Computed values

Within r²SCAN+U, ScAlMoO6 (space group P312) is found to have a net magnetic moment of 0.00 μB per formula unit. Within HSE06 hybrid DFT, Ba3Lu4O9 (space group R3) is found to have a net magnetic moment of 0.00 μB per formula unit. Within r²SCAN+rVV10, Li2ZnSiTe4 (space group I-4) is found to have a net magnetic moment of 0.00 μB per formula unit. rock-salt ScS (space group Fm-3m) was studied in r²SCAN+rVV10, where its net magnetic moment equals 0.00 μB per formula unit. VB3O6 (space group C2/c) was studied in r²SCAN+U, where its net magnetic moment equals 0.00 μB per formula unit. CaAl2HfO6 (space group P21/m) was studied in r2SCAN meta-GGA, where its net magnetic moment equals 0.00 μB per formula unit. Ba3Nb2CrO9 (space group P-3m1) was studied in DFT (PBEsol), where its net magnetic moment equals 2.00 μB per formula unit. Fe3Pb (space group Pm-3m) was studied in r2SCAN meta-GGA, where its net magnetic moment equals 8.15 μB per formula unit. Within r2SCAN meta-GGA, Y2CoGa8 (space group P4/mmm) is found to have a net magnetic moment of 0.00 μB per formula unit. MoWAu10 (space group C2/m) was studied in DFT (PBEsol) (remark: another spin order may be lower), where its net magnetic moment equals 1.15 μB per formula unit. CuAl2-type diiron boride was studied in r²SCAN+SOC, where its net magnetic moment equals 4.6 μB per formula unit. NiRh2Sn2 (space group P-6m2) was studied in r2SCAN meta-GGA, where its net magnetic moment equals 0.00 μB per formula unit. Ta14NbRh (space group Cmmm) was studied in r2SCAN meta-GGA, where its net magnetic moment equals 0.00 μB per formula unit. tolbachite (copper(II) chloride) was studied in r²SCAN+U+rVV10 (remark: in its own antiferromagnetic order), where its net magnetic moment equals 0.00 μB per formula unit. NaGdO2 (space group R-3m) was studied in DFT (PBEsol) (remark: other calculations of this phase find no net moment), where its net magnetic moment equals 7.0 μB per formula unit. Within r2SCAN meta-GGA, YCo3Ti2N4 (space group P21/m) (remark: the magnetic order is undecided) is found to have a net magnetic moment of 3.78 μB per formula unit.